Simulation summary

Task: estimate the r2SCAN, quasi-harmonic to first order result for PuFeAl2 (Cmcm).
Answer: direction-averaged linear expansion coefficient α$_{L}$(300 K) computed with the r2SCAN functional 12.45 ppm/°C, r²SCAN mean coefficient of linear thermal expansion (CLTE) between 300 and 1000 K 13.3 ppm/°C, thermodynamic Gruneisen parameter γ$_{th}$ at T = 300 K from the r2SCAN meta-GGA 1.44 and (∂P/∂T)_V at 300 K (r2SCAN) 3.21 MPa/K

Task: estimate the r2SCAN, quasi-harmonic to first order result for Ca$_{2}$ZrO$_{4}$ (Pbam).
Answer: direction-averaged linear expansion coefficient α$_{L}$(300 K) computed with the r2SCAN functional 10.42 ppm/°C, r²SCAN mean coefficient of linear thermal expansion (CLTE) between 300 and 1000 K 11.8 ppm/°C, thermodynamic Gruneisen parameter γ$_{th}$ at T = 300 K from the r2SCAN meta-GGA 1.60 and (∂P/∂T)_V at 300 K (r2SCAN) 4.00 MPa/K

Task: estimate the r2SCAN, quasi-harmonic to first order result for Y$_{4}$Ga$_{2}$O$_{9}$ (P2$_{1}$/c).
Answer: direction-averaged linear expansion coefficient α$_{L}$(300 K) computed with the r2SCAN functional 6.3 ppm/°C, r²SCAN mean coefficient of linear thermal expansion (CLTE) between 300 and 1000 K 7.5 ppm/°C, thermodynamic Gruneisen parameter γ$_{th}$ at T = 300 K from the r2SCAN meta-GGA 1.09 and (∂P/∂T)_V at 300 K (r2SCAN) 2.53 MPa/K

Q: What does r2SCAN, quasi-harmonic to first order give for Zr$_{6}$Ni$_{20}$P$_{13}$ (P-6)?
A: The direction-averaged linear expansion coefficient α$_{L}$(300 K) computed with the r2SCAN functional is 10.9 ppm/°C, the r²SCAN mean coefficient of linear thermal expansion (CLTE) between 300 and 1000 K is 11.8 ppm/°C, the thermodynamic Gruneisen parameter γ$_{th}$ at T = 300 K from the r2SCAN meta-GGA is 2.19 and the (∂P/∂T)_V at 300 K (r2SCAN) is 6.54 MPa/K.